[r²SCAN] YPd4In3 (P4/mmm): dip position in the reflection spectrum = 600 nm, reflectance at the dip minimum = 43 %
[r²SCAN] BaN2 (I4/mmm): dip position in the reflection spectrum = 630 nm, reflectance at the dip minimum = 53 %
[r²SCAN] Ca2AgSi (Fm-3m): dip position in the reflection spectrum = 520 nm, reflectance at the dip minimum = 46 %
[r²SCAN] BaCaGe3 (Cmcm): dip position in the reflection spectrum = 690 nm, reflectance at the dip minimum = 37 %
[r²SCAN] ZrCoNiGa (F-43m): dip position in the reflection spectrum = 470 nm, reflectance at the dip minimum = 38 %
[r²SCAN] ordered Sr0.5Ca0.5Sn (Pmc21): dip position in the reflection spectrum = 460 nm, reflectance at the dip minimum = 42 %
[r2SCAN+rVV10] AcPdSb (P63/mmc): dip position in the reflection spectrum = 450 nm, reflectance at the dip minimum = 35 %
[r²SCAN] Sc4Co3In (P4/mmm): dip position in the reflection spectrum = 600 nm, reflectance at the dip minimum = 44 %